r2SCAN run on HfTi2Ni4As4 [Pm] (remark: metallic, and in good metals electrons carry most of the heat) finished: bulk over shear modulus = 2.03, longitudinal sound speed = 5.52 km/s, transverse sound speed = 3.01 km/s, mean sound speed = 3.36 km/s, Debye temperature = 407 K, minimum lattice thermal conductivity = 1.1 W/(m K)
r2SCAN run on SrPdAl3 [Cmcm] finished: unscreened plasma energy of free electrons = 4.01 eV, least unscreened plasma energy over polarisations = 3.73 eV, lowest plasmon = 13.04 eV, plasmonic quality −ε1/ε2 at 633 nm = 0.44, sunlight absorbed by an opaque piece = 38 %, daylight through a 10 nm film = 30 %